DFT results

crystal & space group & theory & result \\
\hline
cadmium niobium vanadium oxide CdNbVO₆ & Amm2 & DFT (PBEsol) & cell volume 333.0 Å³; number of atoms in the cell 18 \\
lanthanum bismuth telluride LaBi₃Te₆ & C2/m & r2SCAN meta-GGA & volume of the conventional unit cell 1517 Å³; number of atoms in the cell 40 \\
BAlN₂ & P4̄m2 & DFT (PBEsol) & volume of the unit cell (4 atoms) 32.52 Å³ \\
indium aluminum telluride InAlTe₂ & R3m & TPSS & unit cell volume (hexagonal axes) 342.7 Å³; number of formula units Z 3 \\
Ga3PAs2 & I-4m2 & DFT-LDA & unit-cell volume 258.6 Å³; number of atoms in the cell 12; volume per atom 21.55 Å³ \\
Mn-Ru-Li compound MnRu₂Li & R3̄m & DFT (PBEsol) & unit cell volume (hexagonal axes) 142.0 Å³; number of atoms in the cell 12 \\
indium aluminum phosphide In₅Al₂P₇ & R3m & GFN1-xTB (tight binding) & volume of the unit cell (hexagonal axes, 42 atoms) 1046 Å³; volume per atom 24.90 Å³ \\
rhombohedral chromic chloride & R3̄ & r2SCAN+rVV10 & cell volume V (hexagonal axes) 526.5 Å³; number of formula units Z 6; volume per atom 21.94 Å³ \\
Cd-Al compound Cd₂Al₃ & P3̄m1 & HSE06 hybrid DFT & cell volume (5 atoms) 108.9 Å³ \\
lutetium gallium selenide LuGaSe₂ & R3̄m & WC & volume of the conventional unit cell (hexagonal axes) 297.1 Å³; number of atoms in the cell 12; volume per atom 24.76 Å³ \\
cubic spinel cadmium dichromium tetraoxide & - & r2SCAN+D3 & volume of the conventional unit cell 632.2 Å³; number of formula units Z 8 \\
rock-salt lead monoselenide & Fm3̄m & SevenNet-l3i5 (machine-learned potential) & volume of the conventional unit cell (Z = 4) 240.7 Å³ \\
calcium palladium oxide Ca₃PdO₄ & C2/m & r2SCAN meta-GGA & unit cell volume 213.3 Å³; number of formula units Z 2 \\
RbLi₇Si₂O₈ & C2/m & r2SCAN meta-GGA & conventional cell volume 763.2 Å³; number of atoms in the cell 72; volume per atom 10.60 Å³ \\
Pt-Cu compound PtCu₃ & Cmmm & r2SCAN meta-GGA & volume of the conventional unit cell 100.8 Å³; number of atoms in the cell 8 \\
rubidium hexafluorostannate(IV) (Rb₂SnF₆) & P3̄m1 & r2SCAN meta-GGA & unit cell volume 151.3 Å³; number of formula units Z 1 \\